Calculated properties

Task: estimate the DFT (r2SCAN) result for PuZn$_{2}$ in Fd-3m, cubic.
Answer: C$_{11}$ 136 GPa, C$_{12}$ 36.7 GPa and C$_{44}$ 36.1 GPa

Q: What does r2SCAN+rVV10 give for C$_{6}$H$_{5}$Cl$_{3}$Se in P-1, triclinic?
A: The C$_{24}$ is -0.1 GPa, the C$_{25}$ is 0.7 GPa, the C$_{26}$ is -0.2 GPa, the C$_{34}$ is 0.5 GPa, the C$_{35}$ is -1.4 GPa and the C$_{36}$ is -1.3 GPa.

Task: estimate the DFT (r2SCAN) result for 4H-ZnS in P63mc.
Answer: C$_{11}$ 129 GPa, C$_{12}$ 59.4 GPa, C$_{13}$ 45.0 GPa, C$_{33}$ 149 GPa and C$_{44}$ 30.3 GPa

Q: What does DFT (r2SCAN) give for Sr3Ca3Ga4 in Amm2?
A: The C$_{11}$ is 42.3 GPa, the C$_{12}$ is 15.8 GPa, the C$_{13}$ is 29.6 GPa, the C$_{22}$ is 57.8 GPa, the C$_{23}$ is 20.3 GPa and the C$_{33}$ is 38.4 GPa.

Q: What does DFT (r2SCAN) give for SrAlO(BO$_{3}$) in Pccn, orthorhombic?
A: The C$_{11}$ is 141 GPa, the C$_{12}$ is 69.5 GPa, the C$_{13}$ is 44.3 GPa, the C$_{22}$ is 84.9 GPa, the C$_{23}$ is 19.2 GPa and the C$_{33}$ is 148 GPa.

Q: What does DFT (r2SCAN) give for MgTi$_{4}$N$_{2}$S in P-6m2, hexagonal?
A: The C$_{11}$ is 270 GPa, the C$_{12}$ is 69.7 GPa, the C$_{13}$ is 71.3 GPa, the C$_{33}$ is 254 GPa and the C$_{44}$ is 87.3 GPa.

Task: estimate the DFT (r2SCAN) result for A-site-ordered spinel CuInCr$_{4}$S$_{8}$.
Answer: C$_{11}$ 135 GPa, C$_{12}$ 70.2 GPa and C$_{44}$ 48.0 GPa

Task: estimate the DFT (r2SCAN) result for YHf$_{3}$Ru$_{4}$ in R-3m, rhombohedral.
Answer: C$_{11}$ 299 GPa, C$_{12}$ 118 GPa, C$_{13}$ 133 GPa, C$_{33}$ 269 GPa, C$_{44}$ 110 GPa and C$_{14}$ 26.0 GPa

Q: What does r2SCAN+rVV10 give for MnN$_{2}$Se$_{2}$ in C2/m, monoclinic?
A: The C$_{11}$ is 67.1 GPa, the C$_{12}$ is 13.2 GPa, the C$_{13}$ is 5.4 GPa, the C$_{22}$ is 64.3 GPa, the C$_{23}$ is 4.5 GPa and the C$_{33}$ is 14.5 GPa.

Task: estimate the r2SCAN+rVV10 result for ZnSbN in Cm, monoclinic.
Answer: C$_{44}$ 0.7 GPa, C$_{55}$ 3.2 GPa, C$_{66}$ 14.1 GPa, C$_{15}$ -0.8 GPa, C$_{25}$ 0.2 GPa and C$_{35}$ 2.1 GPa

Task: estimate the r2SCAN+rVV10 result for C24H44Cu2O10 in P-1.
Answer: C$_{44}$ 5.7 GPa, C$_{55}$ 4.9 GPa, C$_{66}$ 4.9 GPa, C$_{14}$ 0.1 GPa, C$_{15}$ -0.4 GPa and C$_{16}$ 0.9 GPa

Task: estimate the r2SCAN+rVV10 result for MnPtSe$_{4}$ in P2/m, monoclinic.
Answer: C$_{11}$ 18.1 GPa, C$_{12}$ 23.8 GPa, C$_{13}$ 22.9 GPa, C$_{22}$ 135 GPa, C$_{23}$ 36.1 GPa and C$_{33}$ 128 GPa

Q: What does r2SCAN+rVV10 give for C$_{14}$H$_{20}$N$_{6}$O$_{8}$S$_{2}$Zn in P-1, triclinic?
A: The C$_{44}$ is 22.4 GPa, the C$_{55}$ is 4.5 GPa, the C$_{66}$ is 2.5 GPa, the C$_{14}$ is -3.5 GPa, the C$_{15}$ is 3.6 GPa and the C$_{16}$ is 0.1 GPa.

Task: estimate the DFT (r2SCAN) result for MnMoN$_{2}$ in Pbcm, orthorhombic.
Answer: C$_{11}$ 501 GPa, C$_{12}$ 158 GPa, C$_{13}$ 100 GPa, C$_{22}$ 504 GPa, C$_{23}$ 101 GPa and C$_{33}$ 544 GPa

Task: estimate the DFT (r2SCAN) result for Yb$_{3}$Ni$_{6}$Si$_{2}$ in Im-3m, cubic.
Answer: C$_{11}$ 180 GPa, C$_{12}$ 80.0 GPa and C$_{44}$ 83.3 GPa

Q: What does DFT (r2SCAN) give for Lu$_{4}$Zr$_{3}$O$_{12}$ in P-1, triclinic?
A: The C$_{44}$ is 90.2 GPa, the C$_{55}$ is 93.0 GPa, the C$_{66}$ is 99.6 GPa, the C$_{14}$ is -10.5 GPa, the C$_{15}$ is 3.8 GPa and the C$_{16}$ is -0.9 GPa.

Q: What does r2SCAN+rVV10 give for C$_{10}$H$_{10}$Cl$_{2}$N$_{2}$ in P-1, triclinic?
A: The C$_{11}$ is 17.7 GPa, the C$_{12}$ is 6.6 GPa, the C$_{13}$ is 9.3 GPa, the C$_{22}$ is 34.6 GPa, the C$_{23}$ is 4.2 GPa and the C$_{33}$ is 16.1 GPa.

Q: What does DFT (r2SCAN) give for ScZr3In in Cmcm?
A: The C$_{11}$ is 107 GPa, the C$_{12}$ is 75.4 GPa, the C$_{13}$ is 71.0 GPa, the C$_{22}$ is 112 GPa, the C$_{23}$ is 64.6 GPa and the C$_{33}$ is 116 GPa.

Task: estimate the r2SCAN+rVV10 result for cesium tetrabromozincate in Pnma, orthorhombic.
Answer: C$_{44}$ 5.2 GPa, C$_{55}$ 6.0 GPa and C$_{66}$ 6.4 GPa

Q: What does DFT (r2SCAN) give for ScHfNi$_{2}$ in Amm2, orthorhombic?
A: The C$_{44}$ is 26.2 GPa, the C$_{55}$ is 51.5 GPa and the C$_{66}$ is 64.4 GPa.

Q: What does DFT (r2SCAN) give for TaFeNiAl in F-43m, cubic?
A: The C$_{11}$ is 304 GPa, the C$_{12}$ is 153 GPa and the C$_{44}$ is 131 GPa.

Q: What does DFT (r2SCAN) give for Hf$_{5}$TiC$_{6}$ in C2/m, monoclinic?
A: The C$_{44}$ is 196 GPa, the C$_{55}$ is 195 GPa, the C$_{66}$ is 189 GPa, the C$_{15}$ is -7.5 GPa, the C$_{25}$ is 6.5 GPa and the C$_{35}$ is 0.2 GPa.

Task: estimate the r2SCAN+rVV10 result for Y2BC in C2/m.
Answer: C$_{11}$ 79.9 GPa, C$_{12}$ 31.6 GPa, C$_{13}$ 31.3 GPa, C$_{22}$ 156 GPa, C$_{23}$ 20.7 GPa and C$_{33}$ 237 GPa

Task: estimate the DFT (r2SCAN) result for Y$_{2}$ZnSi in P2$_{1}$/m, monoclinic.
Answer: C$_{44}$ 70.7 GPa, C$_{55}$ 39.9 GPa, C$_{66}$ 55.3 GPa, C$_{15}$ -0.3 GPa, C$_{25}$ 4.2 GPa and C$_{35}$ -11.6 GPa